Computed values

Crystal  Symmetry  Functional  Result
AgGa24B7N32  P1  r²SCAN  unit cell volume (64 atoms) 665.0 Å³
MgCd2In2SiO8  No. 8  PBE  cell volume 367.3 Å³; number of formula units Z 2; volume per atom 13.12 Å³
TaTiZnSi  Fmmm  PBEsol  unit cell volume (Z = 8) 474.5 Å³
HgBr  C2/m  optB86b-vdW  cell volume (8 atoms) 250.7 Å³; volume per atom 31.34 Å³
layered LiVS2  -  LDA  volume of the unit cell (4 atoms) 55.42 Å³
YTi4N5 (yttrium titanium nitride)  No. 2  r²SCAN  cell volume V 882.4 Å³; number of formula units Z 8
MgZnSe2 (magnesium zinc selenide)  No. 156  PBE  unit cell volume 101.1 Å³; number of formula units Z 1; volume per atom 25.27 Å³
Sc  No. 229  PBE  unit cell volume (2 atoms) 49.80 Å³
SiZr3SnO10  No. 160  PBEsol  unit cell volume (hexagonal axes, Z = 3) 463.6 Å³
Zr-V-Ru compound ZrV4Ru5  No. 123  r²SCAN  volume of the unit cell (Z = 1) 142.1 Å³
Zn-Rh compound ZnRh7  No. 225  HSE12  unit cell volume (32 atoms) 429.0 Å³
Ti2CCl2  No. 166  r2SCAN+rVV10  volume of the unit cell (hexagonal axes, 15 atoms) 231.8 Å³
YMgPd2Ga2  P-3m1  r²SCAN  volume of the conventional unit cell 109.8 Å³; number of formula units Z 1
Ca4MgPtSi2  I4/mcm  r²SCAN  unit-cell volume 747.5 Å³; number of atoms in the cell 32; volume per atom 23.36 Å³
Ca-Ni-Cu-Ga compound Ca2NiCu3Ga4  No. 115  MACE-MPA-0 (machine-learned potential)  unit-cell volume 178.1 Å³; number of formula units Z 1; volume per atom 17.81 Å³
GeS2  No. 26  r2SCAN+rVV10  conventional cell volume 138.1 Å³; number of atoms in the cell 6